monoclinic TlRbLi<sub>2</sub>TeSe (space group Pm, No. 6) (m/n superlattice, m = 2, n = 2) was studied in DFT-PBEsol, where its average distance d<sub>avg</sub> from Te to the 4 nearest atoms equals 2.818 Å and its average distance d<sub>avg</sub> from Se to the 4 nearest atoms equals 2.597 Å.